According to r2SCAN+rVV10, the RbSb (101) surface [P2$_{1}$2$_{1}$2$_{1}$, #19] has a surface IP of 2.4 eV. At the r2SCAN+U level, the MgFeAlO$_{4}$ (001) surface [P4$_{1}$22, #91] (half a layer of Mg termination above O, from the bulk band edges) shows a surface IP of 5.9 eV. According to HSE06, the Y$_{2}$MnSe$_{4}$ (110) surface [Fd$\bar{3}$m, #227] (half a layer of YSe$_{2}$ termination above YMnSe$_{2}$, from the bulk band edges) has a surface IP of 6.7 eV. According to r2SCAN+rVV10, the (110) surface of SiO2 [I-43m] has a surface IP of 7.4 eV. As measured, SiO2 (amorphous) has a surface ionisation energy of 9.4 eV. According to r²SCAN, the NbVO$_{5}$ (100) surface [Pnma, #62] has a surface IP of 8.6 eV. At the HSE06 level, the (001) surface of Sr3MoO6 [P21/c] (ending in O over O and SrMo, from the bulk band edges) shows a surface IP of 6.2 eV.